According to DFT-r2SCAN, NaRaP (Pnma, no. 62) has a density of 5.14 g/cm³, an E$_{hull}$ (compound itself excluded from the hull) of -59 meV/atom and a cohesive energy of 2.85 eV/atom.
According to r²SCAN+rVV10, Be$_3$Zn$_5$As$_4$I$_4$ (P1, no. 1) has a density of 4.88 g/cm³, an E$_{hull}$ (compound itself excluded from the hull) of 44 meV/atom and a cohesive energy of 2.72 eV/atom.
According to DFT-r2SCAN, BeCN$_2$ (P$\bar{1}$, no. 2) has a density of 2.13 g/cm³, an E$_{hull}$ (compound itself excluded from the hull) of 60 meV/atom and a cohesive energy of 5.77 eV/atom.
At the r²SCAN+U level, Sr$_2$BiFeO$_6$ (P2$_1$/c, no. 14) shows a density of 6.72 g/cm³.
According to DFT-r2SCAN, ScPdSi (Pnma, no. 62) has a density of 6.01 g/cm³, an E$_{hull}$ (compound itself excluded from the hull) of -24 meV/atom, a cohesive energy of 5.27 eV/atom and an electronic density of states at the Fermi level N(E$_F$) of 0.49 per eV per atom.
According to DFT-r2SCAN, Mn$_3$GeN (I4/mcm, no. 140) has a density of 6.66 g/cm³, an E$_{hull}$ (compound itself excluded from the hull) of 9 meV/atom, a cohesive energy of 4.06 eV/atom and an electronic density of states at the Fermi level N(E$_F$) of 0.39 per eV per atom.
At the DFT-r2SCAN level, Mg2Zr3C2O3 (P3m1) shows a density of 5.14 g/cm³, a cohesive energy of 6.49 eV/atom and an electronic density of states at the Fermi level N(E$_F$) of 0.178 per eV per atom.
At the r²SCAN+rVV10 level, BeGeSb2 (I-42d) shows a density of 5.37 g/cm³, an E$_{hull}$ (compound itself excluded from the hull) of 16 meV/atom and a cohesive energy of 3.36 eV/atom.